First-principles data

KAs4O6I [P6/mmm] by r2SCAN+rVV10 -> CV at 50 K 76 J/(mol K), CV at 100 K 137 J/(mol K), CV at 200 K 202 J/(mol K), CV at 298 K 239 J/(mol K), CV at 600 K 280 J/(mol K), CV at 1000 K 292 J/(mol K)
In1 Rh3 [P63/mmc] by PBEsol+DMFT -> Sommerfeld constant 6.548 mJ/(mol K²)
In6 Mg1 Y5 [Immm] by DFT (r2SCAN) -> distance to the convex hull 51 meV atom⁻¹, cohesive energy of the solid 3.60 eV atom⁻¹, electronic density of states at the Fermi level N(EF) 0.56 per eV per atom, bare Sommerfeld coefficient 15.7 mJ/(mol K²), calculated density 6.21 g cm⁻³
Al2 Au2 Cu1 [Pmmn] by DFT (r2SCAN) -> distance to the convex hull 48 meV atom⁻¹, cohesive energy of the solid 3.88 eV atom⁻¹, electronic density of states at the Fermi level N(EF) 0.31 per eV per atom, bare Sommerfeld coefficient 3.65 mJ/(mol K²), calculated density 10.15 g cm⁻³, energy of formation including the spin-orbit interaction -0.326 eV atom⁻¹